Na2AgMnBr6 [P1, No. 1] | r2SCAN+U+rVV10 | unscreened plasma frequency: 1.28 eV | Fermi-surface rms average of v_F: 3.25 ×10⁵ m/s | ρλ: 105 ×10⁻¹⁶ Ω m² | ω_p,min: 1.11 eV | ω_p,max: 1.45 eV | product of bulk resistivity and mean free path (ρ_0λ) along the optimal axis: 83.7 ×10⁻¹⁶ Ω m²
Ta6MnRu [I4/mmm, No. 139] | r2SCAN | unscreened plasma frequency: 5.56 eV | Fermi-surface rms average of v_F: 6.35 ×10⁵ m/s | ρλ: 11.0 ×10⁻¹⁶ Ω m² | ω_p,min: 3.98 eV | ω_p,max: 6.21 eV | product of bulk resistivity and mean free path (ρ_0λ) along the optimal axis: 8.94 ×10⁻¹⁶ Ω m²
Cs3Sn4Br12 [Im-3m] | r2SCAN+rVV10 | unscreened plasma frequency: 2.21 eV | Fermi-surface rms average of v_F: 7.78 ×10⁵ m/s | ρλ: 79.3 ×10⁻¹⁶ Ω m²
indium(II) selenide [Pmmn, No. 59] | r2SCAN+rVV10 | unscreened plasma frequency: 2.49 eV | Fermi-surface rms average of v_F: 6.79 ×10⁵ m/s | ρλ: 57.4 ×10⁻¹⁶ Ω m² | ω_p,min: 1.10 eV | ω_p,max: 3.68 eV | product of bulk resistivity and mean free path (ρ_0λ) along the optimal axis: 27.0 ×10⁻¹⁶ Ω m²
La3CoAg [C2/m] | r2SCAN | unscreened plasma frequency: 2.07 eV | Fermi-surface rms average of v_F: 2.54 ×10⁵ m/s | ρλ: 31.6 ×10⁻¹⁶ Ω m² | ω_p,min: 1.82 eV | ω_p,max: 2.39 eV | product of bulk resistivity and mean free path (ρ_0λ) along the optimal axis: 26.3 ×10⁻¹⁶ Ω m²
SrPd4Si2 [P42/mnm, No. 136] | r2SCAN | unscreened plasma frequency: 4.28 eV | Fermi-surface rms average of v_F: 4.70 ×10⁵ m/s | ρλ: 14.0 ×10⁻¹⁶ Ω m² | ω_p,min: 3.77 eV | ω_p,max: 5.16 eV | product of bulk resistivity and mean free path (ρ_0λ) along the optimal axis: 11.9 ×10⁻¹⁶ Ω m²
CrMnSb2 [P-3m1, No. 164] | r2SCAN | unscreened plasma frequency: 4.45 eV | Fermi-surface rms average of v_F: 6.69 ×10⁵ m/s | ρλ: 18.0 ×10⁻¹⁶ Ω m² | ω_p,min: 4.32 eV | ω_p,max: 4.51 eV | product of bulk resistivity and mean free path (ρ_0λ) along the optimal axis: 17.6 ×10⁻¹⁶ Ω m²
CsCl-type TmAu [Pm-3m] | r2SCAN | unscreened plasma frequency: 6.00 eV | Fermi-surface rms average of v_F: 8.08 ×10⁵ m/s | ρλ: 11.6 ×10⁻¹⁶ Ω m²
V5Cr4Mn [P4/mmm, No. 123] | r2SCAN | unscreened plasma frequency: 5.13 eV | Fermi-surface rms average of v_F: 4.01 ×10⁵ m/s | ρλ: 8.23 ×10⁻¹⁶ Ω m² | ω_p,min: 4.03 eV | ω_p,max: 5.61 eV | product of bulk resistivity and mean free path (ρ_0λ) along the optimal axis: 6.85 ×10⁻¹⁶ Ω m²
Sr3Cu3Zn [Cmcm, No. 63] | r2SCAN | unscreened plasma frequency: 2.67 eV | Fermi-surface rms average of v_F: 4.05 ×10⁵ m/s | ρλ: 30.7 ×10⁻¹⁶ Ω m² | ω_p,min: 1.77 eV | ω_p,max: 3.38 eV | product of bulk resistivity and mean free path (ρ_0λ) along the optimal axis: 21.0 ×10⁻¹⁶ Ω m²
V4Ni2C [Fd-3m] | r2SCAN | unscreened plasma frequency: 0.78 eV | Fermi-surface rms average of v_F: 1.33 ×10⁵ m/s | ρλ: 121 ×10⁻¹⁶ Ω m²
Ta3VCr7Al [P3m1, No. 156] | r2SCAN | unscreened plasma frequency: 3.12 eV | Fermi-surface rms average of v_F: 2.73 ×10⁵ m/s | ρλ: 15.2 ×10⁻¹⁶ Ω m² | ω_p,min: 2.99 eV | ω_p,max: 3.38 eV | product of bulk resistivity and mean free path (ρ_0λ) along the optimal axis: 11.5 ×10⁻¹⁶ Ω m²
CoRh2Zn [Fm-3m] | r2SCAN | unscreened plasma frequency: 5.10 eV | Fermi-surface rms average of v_F: 3.98 ×10⁵ m/s | ρλ: 10.6 ×10⁻¹⁶ Ω m² | spin polarisation of the current: 50 %
CaFe5Si3 [Cmcm, No. 63] | r2SCAN | unscreened plasma frequency: 2.82 eV | Fermi-surface rms average of v_F: 3.03 ×10⁵ m/s | ρλ: 21.3 ×10⁻¹⁶ Ω m² | ω_p,min: 2.44 eV | ω_p,max: 3.26 eV | product of bulk resistivity and mean free path (ρ_0λ) along the optimal axis: 15.9 ×10⁻¹⁶ Ω m²
BaNiNp2S4 [Cmcm, No. 63] | r2SCAN | unscreened plasma frequency: 0.73 eV | Fermi-surface rms average of v_F: 2.15 ×10⁵ m/s | ρλ: 207 ×10⁻¹⁶ Ω m² | ω_p,min: 0.64 eV | ω_p,max: 0.80 eV | product of bulk resistivity and mean free path (ρ_0λ) along the optimal axis: 181 ×10⁻¹⁶ Ω m²
Pb2CdPtO6 [Cmmm, No. 65] | r2SCAN | unscreened plasma frequency: 1.67 eV | Fermi-surface rms average of v_F: 3.74 ×10⁵ m/s | ρλ: 70.9 ×10⁻¹⁶ Ω m² | ω_p,min: 1.13 eV | ω_p,max: 2.30 eV | product of bulk resistivity and mean free path (ρ_0λ) along the optimal axis: 36.8 ×10⁻¹⁶ Ω m²
CaCoSi3 [Cmmm, No. 65] | r2SCAN | unscreened plasma frequency: 4.12 eV | Fermi-surface rms average of v_F: 4.67 ×10⁵ m/s | ρλ: 14.7 ×10⁻¹⁶ Ω m² | ω_p,min: 3.10 eV | ω_p,max: 5.06 eV | product of bulk resistivity and mean free path (ρ_0λ) along the optimal axis: 10.0 ×10⁻¹⁶ Ω m²
Mg2AuAl3 [P63/mmc, No. 194] | r2SCAN | unscreened plasma frequency: 5.10 eV | Fermi-surface rms average of v_F: 8.66 ×10⁵ m/s | ρλ: 17.5 ×10⁻¹⁶ Ω m² | ω_p,min: 3.87 eV | ω_p,max: 5.61 eV | product of bulk resistivity and mean free path (ρ_0λ) along the optimal axis: 14.7 ×10⁻¹⁶ Ω m²
Sr6PdAu2 [Pnnm] | r2SCAN | unscreened plasma frequency: 1.41 eV | Fermi-surface rms average of v_F: 2.99 ×10⁵ m/s | ρλ: 79.9 ×10⁻¹⁶ Ω m² | ω_p,min: 1.21 eV | ω_p,max: 1.70 eV | product of bulk resistivity and mean free path (ρ_0λ) along the optimal axis: 57.4 ×10⁻¹⁶ Ω m²
RhPt2Zn3 [P4/mmm] | r2SCAN | unscreened plasma frequency: 5.26 eV | Fermi-surface rms average of v_F: 8.52 ×10⁵ m/s | ρλ: 16.7 ×10⁻¹⁶ Ω m² | ω_p,min: 4.95 eV | ω_p,max: 5.42 eV | product of bulk resistivity and mean free path (ρ_0λ) along the optimal axis: 15.0 ×10⁻¹⁶ Ω m²
ScGeTe [P4/nmm] | r2SCAN | unscreened plasma frequency: 5.33 eV | Fermi-surface rms average of v_F: 7.15 ×10⁵ m/s | ρλ: 13.3 ×10⁻¹⁶ Ω m² | ω_p,min: 3.54 eV | ω_p,max: 6.02 eV | product of bulk resistivity and mean free path (ρ_0λ) along the optimal axis: 10.9 ×10⁻¹⁶ Ω m²
SrMg2RhGa [P4/mmm, No. 123] | r2SCAN | unscreened plasma frequency: 3.46 eV | Fermi-surface rms average of v_F: 4.91 ×10⁵ m/s | ρλ: 22.8 ×10⁻¹⁶ Ω m² | ω_p,min: 3.21 eV | ω_p,max: 3.91 eV | product of bulk resistivity and mean free path (ρ_0λ) along the optimal axis: 17.3 ×10⁻¹⁶ Ω m²
VNiCuZn [P4mm, No. 99] | r2SCAN | unscreened plasma frequency: 4.06 eV | Fermi-surface rms average of v_F: 3.52 ×10⁵ m/s | ρλ: 11.6 ×10⁻¹⁶ Ω m² | ω_p,min: 3.63 eV | ω_p,max: 4.26 eV | product of bulk resistivity and mean free path (ρ_0λ) along the optimal axis: 11.1 ×10⁻¹⁶ Ω m²
MgPdP [P-62m, No. 189] | r2SCAN | unscreened plasma frequency: 3.69 eV | Fermi-surface rms average of v_F: 3.75 ×10⁵ m/s | ρλ: 15.7 ×10⁻¹⁶ Ω m² | ω_p,min: 3.20 eV | ω_p,max: 4.52 eV | product of bulk resistivity and mean free path (ρ_0λ) along the optimal axis: 12.5 ×10⁻¹⁶ Ω m²